Calculated properties

We ran LDA on wurtzstannite Cu2MnGeS4 (remark: other calculations of this phase find no net moment) and found that its net moment per formula unit is 5.00 μB.
When Pb2Fe2O5 (Pbcn, #60) is calculated with r2SCAN, the magnetic moment per formula unit is 0.00 μB.
We ran r2SCAN on SrGa2Sb2O7 (R32, #155) and found that its magnetic moment is 0.00 μB per formula unit.
We ran r2SCAN on kesterite-type Li2CuPS4 and found that its magnetic moment is 0.00 μB per formula unit.
We ran r2SCAN+rVV10 on HfNiAs2 (P4/nmm) and found that its total magnetic moment per formula unit is 0.00 μB.
When Tl2FeSnCl6 (P-1, #2) is calculated with r2SCAN+U+rVV10, the total magnetic moment per formula unit is 0.00 μB.
When PbSnSe2 (R-3m, #166) is calculated with r2SCAN, the magnetic moment is 0.00 μB/formula unit.
When Ca3RhSb2 (Pnma) is calculated with r2SCAN+rVV10, the magnetic moment is 0.00 μB/formula unit.
When Zn4TeO7 (F-43m, #216) is calculated with HSE06, the magnetic moment per formula unit is 0.00 μB.
We ran r2SCAN+U on BiCuNpO6 (Cc, #9) and found that its magnetic moment is 0.00 μB per formula unit.
We ran r2SCAN+rVV10 on Rb2Bi2Cl5F3 (Amm2, #38) and found that its total magnetic moment per formula unit is 0.00 μB.
We ran r2SCAN on BaSrLu2O5 (Cmcm, #63) and found that its magnetic moment per formula unit is 0.00 μB.
When perovskite KCuF3 (I4/mcm, #140) is calculated with BLYP (remark: in its own antiferromagnetic order), the magnetic moment is 0.00 μB per formula unit.
When Cu2SnF8 (C2/m, #12) is calculated with r2SCAN+U, the net magnetic moment is 0.00 μB per formula unit.
When Y2Zr2O7 (Pm, #6) is calculated with r2SCAN, the net magnetic moment is 0.00 μB per formula unit.
When HfZrTi2Mn2Ru2 (P-4m2) is calculated with PBEsol (remark: another spin order may be lower), the magnetic moment is 0.67 μB per formula unit.